DFT results

compound	symmetry	method	remark	result
ordered GaP₀.₅Sb₀.₅	No. 12	optB86b-vdW	-	conventional cell volume 162.7 Å³; number of atoms in the cell 8
SrCd2P2	P-3m1	PBEsol	-	unit-cell volume (Z = 1) 116.1 Å³
orthorhombic CoYO₃	-	HSE06	-	cell volume (20 atoms) 202.4 Å³
SnZrRu₂	No. 225	r2SCAN+rVV10	-	unit cell volume 264.0 Å³; number of atoms in the cell 16
TiNiLa₂O₆	No. 225	PET-OMat-S (machine-learned potential)	-	unit cell volume (40 atoms) 485.2 Å³
IrNiEu	No. 63	r2SCAN	-	volume of the unit cell (24 atoms) 410.6 Å³
AgAlO2	P63/mmc	r2SCAN	-	volume of the conventional unit cell (8 atoms) 88.08 Å³
Hf3GeO8	Pm-3m	MACE-MPA-0 (machine-learned potential)	-	conventional cell volume (Z = 1) 126.1 Å³; volume per atom 10.51 Å³
Mo₃W₂	No. 12	EAM (force field)	-	conventional cell volume 158.2 Å³; number of formula units Z 2
hexagonal TiB₂	-	PBE	-	volume of the unit cell 25.64 Å³; number of formula units Z 1
InNi₂Mg	No. 194	r2SCAN	-	conventional cell volume 120.2 Å³; number of atoms in the cell 8; volume per atom 15.02 Å³
InCs₂Cl₅	No. 123	PBEsol	-	unit cell volume 278.4 Å³; number of atoms in the cell 8
LuB2C2	P4/mbm	r2SCAN	-	volume of the conventional unit cell 97.23 Å³; number of formula units Z 2
SeO₃	No. 63	LDA	doubtful: it relaxed to a cell whose proportions differ from the given one's by over 8%	unit cell volume 244.2 Å³; number of atoms in the cell 16
MgLaIrGe2	I-4m2	r2SCAN-L	-	cell volume 197.1 Å³; number of atoms in the cell 10
V₄TiB₆	No. 65	r2SCAN	-	cell volume 194.5 Å³; number of atoms in the cell 22; volume per atom 8.840 Å³